DFT results

compound, space group, system, method, calculated E_g [eV], measured
ordered PbTi₀.₅Zr₀.₅O₃, P4/mmm, -, HSE06 hybrid DFT, 3.35, -
LiNbO3-type zinc metatitanate, R3c, start: r²SCAN, GW (G₀W₀@r2SCAN), 4.88, ZnTiO3 (R-3): band gap 3.1 eV
RbLiSnO₂, C2/m, -, HSE06 hybrid DFT, 2.88, -
Zn₄S₃O, P4̄3m, -, DFT (PBE), 1.07, -
CoFe₂CrO₆, R3, -, r2SCAN+U, 1.65, -
ordered Sc₀.₅Al₀.₅N, P4̄m2, (100)-plane biaxial strain: +1.5%, HSEsol, 3.36, -
SrCeN₂, I4₁/amd, -, DD-r2SCANH with spin-orbit coupling, 1.73, -
B3AlP2Sb2, Amm2, -, LAK, 0.00, -